Computed values

At the r2SCAN+rVV10 shifted to the HSE06 gap level, Pd2S3 in Cmcm shows a computed onset above band gap of 0.47 eV, an onset of direct absorption at 10 per μm of 2.08 eV, a direct absorption at 589 nm of 11 per μm and an efficiency of an ideal solar cell 0.5 μm thick by direct absorption of 20.7 %.
At the r2SCAN+rVV10 level, a-C61H39 (mass density 1.654 g cm⁻³) (remark: a learned potential made the glass) shows a Young's modulus of 85.341 GPa, a mean coordination of 3.234, a mean bond length of 1.437 Å, a formation energy of 0.126 eV/atom and a pressure of 2.464 GPa.
At the PET-OMAD-S (machine-learned potential) level, Ag2Sn in Cmcm shows a formation energy of -0.02 eV/atom.
At the r2SCAN level, the 193Ir Mössbauer spectrum of Al2Ir2Mn2TaHf in P-4m2 shows an isomer shift against Ir metal (Ir) of 0.97 mm/s.
At the r2SCAN level, ordered Pt3In0.5Al0.5 in P4/mmm shows a shear modulus of 75.5 GPa, a Young's modulus of 204 GPa, a Poisson ratio of 0.35, a density of 17.6 g/cm³, a hydrostatic bulk modulus of 231 GPa and a universal anisotropy index of 0.41.
According to r2SCAN, Cd6Te5Se in P31m has a mean electron effective mass of 0.09 m_e.
According to PBEsol, CaAgBi in F-43m has a lowest optical phonon at the zone centre (negative if imaginary) of 109.3 cm⁻¹.
According to r2SCAN, ScZnRbF6 in Imma has an electron mass (along a) of 0.58 m_e, an electron mass (along c) of 0.59 m_e and an electron mass (along b) of 0.60 m_e.
At the r2SCAN level, Fe4VTi5 in P4/mmm (remark: metallic, and in good metals electrons carry most of the heat) shows a bulk over shear modulus of 1.80, a longitudinal sound speed of 6.93 km/s, a transverse sound speed of 3.92 km/s, a mean sound speed of 4.36 km/s, a Debye temperature of 548 K and a minimum lattice thermal conductivity of 1.5 W/(m K).
According to r2SCAN, Ru7TiO16 in Immm (at 300 K) has a lattice thermal conductivity (a) of 14 W/(m K), a lattice thermal conductivity (b) of 14 W/(m K) and a lattice thermal conductivity (c) of 17 W/(m K).
According to r2SCAN, GaNiLa3S7 in P6_3 has a formation energy of -1.86 eV/atom.
At the r2SCAN+rVV10 level, amorphous 53.7SnO2–22In2O3–24.4WO3 (mol%) (remark: a learned potential made the glass; this method failed its lab check; its conductivities tend to be low) shows a Allen-Feldman thermal conductivity at 300 K of 0.680 W/(m K) and a thermal diffusivity at 300 K of 0.290 mm²/s.
According to HSE06, a neutral Zr interstitial in MgZr3C2 in P63/mmc (36-atom cell) has a density of states within about 0.4 eV of the Fermi level of 0.356 states/eV per atom.
At the BEEF-vdW level, the (110) surface of PdBaTe in I4_1md (11.4 Å film) shows a surface electron affinity of 3.17 eV.
According to MACE-MPA-0 (machine-learned potential), Sc4PAsBi2 in P2/m (at 1.5 GPa) has a volume of 22.6 Å³/atom.
According to r2SCAN+rVV10, Ag2Ba2SeS2 in C2/m has a bulk modulus of 47 GPa.